DFT results

According to rev-vdW-DF2, ScVO₂Cl₂ (Pmm2) (remark: doubtful: it includes the strain energy of another functional's geometry) has an excess enthalpy over a mechanical mixture of Pmmn ScOCl and Pmmn VOCl of 21.29 meV per atom.